Ra2BaSr3Se6 (Cm, no. 8) by GGA-PBEsol (remark: doubtful: it relaxed to a cell whose proportions differ from the given one's by over 8%) -> K_0 41 GPa
Ti4WCu3 (P4/mmm, no. 123) by MACE-MPA-0 (machine-learned potential) -> wavenumber of the lowest-lying optical phonon at the Brillouin zone centre (negative if imaginary) 72.98 cm^-1
Na2TlHgCl6 (R3, no. 146) by r2SCAN+rVV10 -> zz component of the Tl electric-field-gradient tensor in its principal axis system 2.07 ×10²¹ V/m², Tl-site field-gradient asymmetry parameter 0.01
dicesium trisulfide (Cs2S3) (Cmc21, no. 36), free holes by r2SCAN + spin-orbit coupling (remark: The undoped crystal's own electrons and holes change the coefficient by 10 μV/K or more up to 10¹⁸ per cm³ at 900 K, and the second set's often at heavier doping and lower temperature too. Those values hang on the gap, and on giving electrons and holes the same relaxation time. r2SCAN usually makes a gap too narrow. HSE06 gives these bands a gap of 2.41 eV; The holes are so heavy that they may hop rather than move in bands, which the calculation assumes) -> Seebeck coefficient at 900 K and a carrier concentration of 1e+18 cm⁻³ 776 μV/K, Seebeck coefficient at 900 K and a carrier concentration of 1e+19 cm⁻³ 588 μV/K, Seebeck coefficient at 900 K and a carrier concentration of 1e+20 cm⁻³ 389 μV/K, Seebeck coefficient at 900 K and a carrier concentration of 1e+21 cm⁻³ 186 μV/K
(ClF2)(PF6) (Pcca, no. 54), (010) slab by r2SCAN+rVV10 -> surface energy 0.16 J m⁻²
Ti2GeO (R-3m, no. 166) by GGA-PBEsol -> ΔH_f -1.47 eV per atom
P63/mmc Hf(10-10) on Pnma IrGe(001) by r2SCAN+rVV10 -> separation work 4.23 J m⁻², shortest interatomic distance across the interface 2.51 Å, work function of the film minus that of the substrate -0.783 eV
CrOCl (Pmmn) by RPBE (remark: it relaxed far from the starting structure; from a calculation that gave no moduli) -> C11 131 GPa, C12 26.1 GPa, C13 0.9 GPa, C33 2.7 GPa, C44 0.2 GPa, C66 44.5 GPa
monoclinic As2Se3 (P21/c), Ge on As's site, site 4e at 0.37 0.2 0.76, in the growth that favours it most by r2SCAN+rVV10 with HSE06 band edges -> E_form at the VBM (q = +1) 0.22 eV, E_form at the VBM (q = 0) 0.92 eV, E_form at the VBM (q = -1) 1.65 eV
CaYbH2Cl2 (P4mm) by r²SCAN -> Ca c-axis RMS displacement at 298 K 0.115 Å, rms vibrational amplitude of calcium in a direction perpendicular to c at 298 K 0.088 Å, Yb c-axis RMS displacement at 298 K 0.111 Å, rms vibrational amplitude of ytterbium in a direction perpendicular to c at 298 K 0.085 Å, H c-axis RMS displacement at 298 K 0.152 Å, rms vibrational amplitude of hydrogen in a direction perpendicular to c at 298 K 0.147 Å
ZrAl8C7 (R-3m), at 600 K by r²SCAN -> a-axis lattice thermal conductivity 10 W/m-K, b-axis lattice thermal conductivity 10 W/m-K, lattice thermal conductivity κ_l in the c direction 4.3 W/m-K
FeCo2 (C2/m, no. 12) by r²SCAN -> Fe local moment 2.94 Bohr magnetons
Rb3K2AuSb2 (R-3m, no. 166) by r2SCAN+rVV10 shifted to the HSE06 gap -> calculated onset–gap separation (E_onset − E_gap) 0.48 eV, direct absorption onset at α = 10 μm⁻¹ 2.30 eV, α at 589 nm (direct transitions only) 1.5 per μm, ideal solar cell efficiency η (thickness L = 0.5 μm, direct absorption) 16.4 %
Ti4Ru3Al (Pmmm, no. 47) by HSE -> calculated E_gap 0.00 eV
trihafnium tetranitride (Hf3N4) (C2/m, no. 12) by r²SCAN -> shear modulus 130 GPa, modulus of elasticity 323 GPa, negative ratio of transverse to axial strain 0.24, crystallographic density D_x 10.7 g/cm3, K 207 GPa, universal anisotropy index A^U 0.28 [measured: Hf3N4 (cubic (c-Hf3N4), I-43d): density = 13.06 g/cm³, bulk modulus = 227 GPa]
Ti2Ni3Si (P63/mmc, no. 194) by r²SCAN -> shear modulus 108 GPa, modulus of elasticity 275 GPa, negative ratio of transverse to axial strain 0.27, crystallographic density D_x 6.71 g/cm3, K 197 GPa, universal anisotropy index A^U 0.16
Cu4Au5Al (P4/mmm) by r²SCAN -> ħω_p (intraband, unscreened) 7.51 eV, lowest of the three principal unscreened plasma energies 7.22 eV, LSPR quality factor −ε′/ε″ (λ = 633 nm) 2.1, solar absorptance of an opaque sample 20 %, luminous transmittance of a 10 nm thick film 41 %, bandwidth of hyperbolic dispersion 0.00 eV
Ca2Au3Si (Pmm2, no. 25) by r²SCAN -> electronic density of states N(E_F) with SO coupling 0.37 per eV per atom
θ-Al2O3 (C2/m), N on O's site next to a vacancy of Al by HSE (remark: N_O–v_Al(-4) may not be converged; N_O–v_Al can rearrange into a lower defect; shallow levels aren't counted) -> lowest stable charge state -4 e
Ca6As2N (P21/c, no. 14) by r2SCAN+rVV10 -> calculated E_gap 0.00 eV
CaLaRh2 (P4/mmm, no. 123) by r²SCAN -> perceptual lightness L* 75, a* (CIELAB colour) 2, CIELAB b* (+ yellow, − blue) 5, C* (CIELAB color) 6
K2NiCl5 (I4mm, no. 107) by HSE -> ΔH_f -1.44 eV per atom
SrCuTaS4 (P21/m, no. 11), free holes by HSE06 + spin-orbit coupling -> Seebeck coefficient at 900 K and a carrier concentration of 1e+18 cm⁻³ 808 μV/K, Seebeck coefficient at 900 K and a carrier concentration of 1e+19 cm⁻³ 609 μV/K, Seebeck coefficient at 900 K and a carrier concentration of 1e+20 cm⁻³ 412 μV/K, Seebeck coefficient at 900 K and a carrier concentration of 1e+21 cm⁻³ 219 μV/K
ordered Cd0.5Zn0.5Se (P3m1, no. 156), Se-on-Zn antisite defect by r2SCAN+rVV10 with HSE06 band edges (remark: further charges may be stable) -> number of unpaired spins in charge state +1 1, number of unpaired spins in charge state 0 0.00, number of unpaired spins in charge state -2 0.00